With DFT-r2SCAN, we obtain for MoRu2Ge (P4/mmm) an occupation n_4d per Ru atom of 7.4, a centre of gravity of the occupied Ru 4d states with respect to the Fermi energy of -2.88 eV, an occupation n_4d per Mo atom of 5.0, a centre of gravity of the occupied Mo 4d states with respect to the Fermi energy of -2.67 eV, an occupation n_4s per Ge atom of 1.2 and a centre of gravity of the occupied Ge 4s states with respect to the Fermi energy of -10.23 eV. Calculations on Zr2Fe2Al (Cmmm) with DFT-r2SCAN yield an occupation n_4d per Zr atom of 3.2, a centre of gravity of the occupied Zr 4d states with respect to the Fermi energy of -2.25 eV, an occupation n_3d per Fe atom of 6.8, a centre of gravity of the occupied Fe 3d states with respect to the Fermi energy of -2.52 eV, an occupation n_3p per Al atom of 2.4 and a centre of gravity of the occupied Al 3p states with respect to the Fermi energy of -2.50 eV. Calculations on diphosphorus pentoxide (P2O5) (P4_12_12) with DFT-r2SCAN yield an occupation n_3p per P atom of 1.1, a mean energy of the filled phosphorus 3p states measured from the valence band edge of -7.64 eV, an occupation n_2p per O atom of 4.8 and a mean energy of the filled oxygen 2p states measured from the valence band edge of -3.84 eV. With r2SCAN+rVV10, we obtain for Ba2AsTe4 (P2_1/m) an occupation n_5p per Ba atom of 6.0, a centre of gravity of the occupied Ba 5p states with respect to the Fermi energy of -13.34 eV, an occupation n_4s per As atom of 1.8, a centre of gravity of the occupied As 4s states with respect to the Fermi energy of -11.31 eV, an occupation n_4p per As atom of 3.2 and a centre of gravity of the occupied As 4p states with respect to the Fermi energy of -4.23 eV. With DFT-r2SCAN, we obtain for InTi4 (Immm) an occupation n_3d per Ti atom of 2.9, a centre of gravity of the occupied Ti 3d states with respect to the Fermi energy of -1.31 eV, an occupation n_5s per In atom of 1.2, a centre of gravity of the occupied In 5s states with respect to the Fermi energy of -6.28 eV, an occupation n_5p per In atom of 2.7 and a centre of gravity of the occupied In 5p states with respect to the Fermi energy of -2.78 eV. With r2SCAN+rVV10, we obtain for C12H7Cl3 (Cc) an occupation n_2p per C atom of 3.0, an occupation n_1s per H atom of 0.7, a mean energy of the filled hydrogen 1s states measured from the valence band edge of -5.90 eV, an occupation n_3p per Cl atom of 5.1 and a mean energy of the filled chlorine 3p states measured from the valence band edge of -3.43 eV. Calculations on ZnIrFe (Cmcm) with DFT-r2SCAN yield an occupation n_3d per Fe atom of 6.6, a centre of gravity of the occupied Fe 3d states with respect to the Fermi energy of -3.52 eV, an occupation n_5d per Ir atom of 8.3, a centre of gravity of the occupied Ir 5d states with respect to the Fermi energy of -3.20 eV, an occupation n_3d per Zn atom of 10 and a centre of gravity of the occupied Zn 3d states with respect to the Fermi energy of -7.58 eV. Calculations on VCr2Ge (P42/mmc) with DFT-r2SCAN yield an occupation n_4p per Ge atom of 3.2 and a centre of gravity of the occupied Ge 4p states with respect to the Fermi energy of -4.13 eV.